First-principles data

| Crystal | Symmetry | Case | Functional | Remark | Result |
|---|---|---|---|---|---|
| Cr1 Pt5 | P4/mmm | ε_biax = -0.5% in the (001) plane | r²SCAN | - | DOS near E_F (about ±0.2 eV) 1.086 states/eV per atom; spin polarization around the Fermi energy 40.30 %; largest local magnetic moment (spin contribution) 2.898 μ_B |
| Ni5 Pt2 Ru2 | C2/m | lattice fixed to that of Fe2Pt2Ni5 | PBEsol | - | DOS near E_F (about ±0.2 eV) 1.598 states/eV per atom; spin polarization around the Fermi energy -8.79 %; largest local magnetic moment (spin contribution) 0.272 μ_B |
| ordered Ga2S2Se0.5Te0.5 | C2/m | - | WC | - | DOS near E_F (about ±0.2 eV) 0.426 states/eV per atom |
| Ga1 Pt2 Sc2(100) | Immm | t_film = 8.5 Å | HISS+SOC | - | DOS near E_F (about ±0.2 eV) 0.437 states/eV per atom |
| Sc2NiGa | P4/mmm | - | SG4 | - | DOS near E_F (about ±0.2 eV) 0.597 states/eV per atom; mean Fermi velocity ⟨v_F⟩ 3.779 10⁵ m/s |
| Au1 Ta1 | P21/m | lattice fixed to that of VAu | AM05 | doubtful | DOS near E_F (about ±0.2 eV) 0.704 states/eV per atom |
| Ru4 Ti1 V3 | P4/mmm | - | OFR2 | - | DOS near E_F (about ±0.2 eV) 1.299 states/eV per atom |
| In1 Pd3 Sn2 | P-6m2 | pressurized to 4 GPa | HSE06 | - | DOS near E_F (about ±0.2 eV) 0.293 states/eV per atom |
| Nb1 Pd1 Si1 | P-62m | - | r²SCAN | - | DOS near E_F (about ±0.2 eV) 0.818 states/eV per atom |
| Pt2 Rh1 Sn1 | P4/mmm | - | LDA | - | DOS near E_F (about ±0.2 eV) 0.615 states/eV per atom; mean Fermi velocity ⟨v_F⟩ 3.154 10⁵ m/s |
| Y2Pt4InAl | P-3m1 | (10-10) surface, 11.5 Å film | WC | - | DOS near E_F (about ±0.2 eV) 0.511 states/eV per atom |
| Al1 Pt2 Y1(10-10) | P63/mmc | t_film = 11.2 Å | GAM | - | DOS near E_F (about ±0.2 eV) 0.550 states/eV per atom |